Calculated properties

r2SCAN run on Ba₂Mg₁₂In₇ (P3̄, #147) finished: 5p orbital population per Ba atom (occupied states) = 6.0, occupied Ba 5p band center relative to the Fermi level = -13.87 eV, 5s orbital population per In atom (occupied states) = 1.7, occupied In 5s band center relative to the Fermi level = -5.60 eV, 5p orbital population per In atom (occupied states) = 3.6, occupied In 5p band center relative to the Fermi level = -1.80 eV
r2SCAN run on Hf₃GeAs₂ (Immm, #71) finished: 5d orbital population per Hf atom (occupied states) = 3.0, occupied Hf 5d band center relative to the Fermi level = -3.61 eV, 4s orbital population per Ge atom (occupied states) = 1.3, occupied Ge 4s band center relative to the Fermi level = -9.62 eV, 4p orbital population per Ge atom (occupied states) = 3.2, occupied Ge 4p band center relative to the Fermi level = -3.28 eV
r2SCAN run on TaW₂Mo₃ (P4/mmm, #123) finished: 5d orbital population per Ta atom (occupied states) = 3.9, occupied Ta 5d band center relative to the Fermi level = -2.46 eV, 5d orbital population per W atom (occupied states) = 4.8, occupied W 5d band center relative to the Fermi level = -2.93 eV, 4d orbital population per Mo atom (occupied states) = 5.3, occupied Mo 4d band center relative to the Fermi level = -2.71 eV
r2SCAN run on RbCu(SeO₄)₂ (C2/m, #12) finished: 2p orbital population per O atom (occupied states) = 4.8, oxygen 2p band centre (filled states only, valence band top at zero) = -2.33 eV